First-principles data

| crystal | space group | case | measured | method | remark | result |
|---|---|---|---|---|---|---|
| AuCu₃Ba₂Sb₄ | #115 | - | - | r2SCAN | - | density of states at the Fermi level 0.34 per eV per atom |
| SnLa₃O | #44 | - | - | r2SCAN+rVV10 | - | bulk elastic modulus 56 GPa |
| MgNb₂O₆ (magnesium niobate) | #14 | - | MgNb2O6 (columbite, Pbcn): density 5.04 g/cm³ | r2SCAN | - | shear modulus 66.0 GPa; Young modulus 166 GPa; Poisson's ratio σ 0.26; calculated density 4.72 g/cm³; K 110 GPa; universal anisotropy index A^U 0.64 |
| reppiaite (Mn₅V₂O₁₂H₄) | - | - | - | r2SCAN+U | - | conduction-band effective mass 18.00 mₑ |
| Co₅Ge₃ | #15 | Co vacancy hopping, path: the easiest | - | r2SCAN on a learned potential's paths | - | migration energy 1.59 eV |
| InCo₂Sc₂ | #65 | - | - | r2SCAN + spin-orbit coupling | - | spin magnetization 0.24 T |
| beta-antimony tetroxide | #15 | n-type conduction | - | HSE06 + spin-orbit coupling | - | Seebeck coefficient at 600 K and a carrier concentration of 1e+18 cm⁻³ -610 μV K⁻¹; Seebeck coefficient at 600 K and a carrier concentration of 1e+19 cm⁻³ -412 μV K⁻¹; Seebeck coefficient at 600 K and a carrier concentration of 1e+20 cm⁻³ -218 μV K⁻¹; Seebeck coefficient at 600 K and a carrier concentration of 1e+21 cm⁻³ -61 μV K⁻¹ |
| PtPd₅ | #187 | - | - | r2SCAN | - | enthalpy of formation 0.0 eV per atom |
| RbKBrI | P4/mmm | - | - | PBEsol | - | lattice constant a 4.892 Å; unit-cell parameter c 7.034 Å |
| SnS (tin monosulfide) | #36 | n-type conduction | - | HSE06 + spin-orbit coupling | - | Seebeck coefficient at 900 K and a carrier concentration of 1e+18 cm⁻³ -596 μV K⁻¹; Seebeck coefficient at 900 K and a carrier concentration of 1e+19 cm⁻³ -401 μV K⁻¹; Seebeck coefficient at 900 K and a carrier concentration of 1e+20 cm⁻³ -228 μV K⁻¹; Seebeck coefficient at 900 K and a carrier concentration of 1e+21 cm⁻³ -110 μV K⁻¹ |
| AgMnTaS4 | Imma | - | - | r2SCAN | - | V_zz at the Ag nucleus 2.35 ×10²¹ V/m²; η of the EFG at Ag 0.51; V_zz at the Mn nucleus 4.14 ×10²¹ V/m²; η of the EFG at Mn 0.50; magnitude of the Mn quadrupole coupling constant 33.0 MHz; position of the highest-frequency peak in the manganese NQR spectrum 9.49 MHz |
| AlNi₂P | #14 | - | - | PBEsol | - | shear modulus 72 GPa; Young modulus 189 GPa |
| Pu₃CsF₉ | #38 | - | - | HSE06 | - | calculated electronic band gap 1.2 eV |
| Mg2Hg4Se5S | Cm | - | - | r2SCAN | - | lowest zone-center optical phonon frequency (negative if imaginary) 21.91 cm^-1 |
| Mn₂La₂SrO₇ | #139 | - | - | HSE06 | - | calculated electronic band gap 0.0 eV |
| rock-salt CdS | Fm-3m | +1% biaxial strain in the (111) plane | - | MACE-MPA-0 (machine-learned potential) | - | elastic strain energy 1.470 meV/atom; average in-plane stress (tensile positive) 1.117 GPa |
| SrCa3Sn2 | Pmc21 | (011) surface, ending in Sr over CaSn, from the bulk band edges | - | r2SCAN | - | conduction band minimum below the vacuum level 2.1 eV |
| C4H12N2NiO6S2 | P21/c | - | - | r2SCAN+rVV10 | - | stiffness coefficient c11 49.8 GPa; stiffness coefficient c12 14.6 GPa; stiffness coefficient c13 13.3 GPa; stiffness coefficient c22 28.1 GPa; stiffness coefficient c23 21.1 GPa; stiffness coefficient c33 45.0 GPa |
| film of hexagonal Cr₂AlC(0001) on tetragonal W₅Si₃(101), lattice match 2 | - | - | - | r2SCAN+rVV10 | - | work of separation 5.60 J m-2; minimum atom–atom distance between film and substrate 2.40 Å; contact potential V_c 0.0495 eV |
| PtAsS₄ | #12 | - | - | r2SCAN+rVV10 | - | shortest Pt–S distance 2.38 Å; shortest As–S distance 2.47 Å |
| alpha-VBiPbO₅ | - | - | - | PBEsol | - | static dielectric constant ε_0 25 |
| Cu₁₀Te₄S₁₃ | #8 | Cuᵢ, growth conditions most conducive to defect formation | - | r2SCAN with HSE06 band edges | - | ΔE_f(q = +1) with the Fermi energy at the VBM 0.20 eV; ΔE_f(q = 0) with the Fermi energy at the VBM 1.19 eV; ΔE_f(q = -1) with the Fermi energy at the VBM 2.25 eV |
| Al₂AuCa | #63 | - | - | r2SCAN | metallic, and in good metals electrons carry most of the heat | B/G ratio 1.54; compressional wave velocity 4.70 km/s; shear wave velocity 2.77 km/s; mean sound velocity v_m 3.07 km/s; Θ_D 337 K; κ_ph,min 0.77 W/(m K) |
| RhYSr₃O₆ | #167 | - | - | r2SCAN | - | static dielectric constant ε_0 13 |
| Ni₃Mg₂Sb | #166 | - | - | r2SCAN | - | magnitude of the Ni quadrupole coupling constant 15.3 MHz; position of the highest-frequency peak in the nickel NQR spectrum 8.30 MHz; V_zz at the Sb nucleus -11.6 ×10²¹ V/m²; η of the EFG at Sb 0.00; magnitude of the Sb quadrupole coupling constant 153 MHz; position of the highest-frequency peak in the antimony NQR spectrum 45.8 MHz |
| melilite-type ZnBa₂Ge₂O₇ | - | Ge_Zn | - | r2SCAN with HSE06 band edges | further charges may be stable | (2+/0) charge transition level above the VBM 3.42 eV; (2+/0) charge transition level below the CBM 1.62 eV |
| (Nb₀.₉₃₇₅Mo₀.₀₆₂₅)₂O₅ | #15 | randomly substituted solid solution | - | HSE06 | - | calculated electronic band gap 2.0 eV |
| Ca2Au3Al4Si2 | Cmmm | (110) surface, 8.1 Å film | - | r2SCAN | - | density of states within about 0.2 eV of the Fermi energy 0.392 states/eV per atom |
| PuMgI₆ | #162 | - | - | r2SCAN+rVV10 | - | magnitude of the I quadrupole coupling constant 364 MHz; position of the highest-frequency peak in the iodine NQR spectrum 99.0 MHz |
| α-quartz germanium dioxide | - | V_Ge | - | HSE06 | v_Ge(-4) may not be converged; v_Ge can rearrange into a lower defect; shallow levels aren't counted | lowest stable q -4 e |
| Ti4VN5 | C2/m | - | - | r2SCAN | - | shortest Ti–N distance 2.08 Å; shortest V–N distance 2.11 Å |
| HfCl₄ (hafnium tetrachloride) | #13 | temp. 300 K | - | r2SCAN+rVV10 | - | median mean free path of heat-carrying phonons 12 nm; median v_g of heat-carrying phonons 1.5 km/s; median relaxation time τ of the heat carriers 7.9 ps |